DFT results

Sc2NiSi3 (Fmmm), (111) surface
functional: r2SCAN
r2SCAN-calculated energy of nondissociative adsorption of CH4: -0.16 eV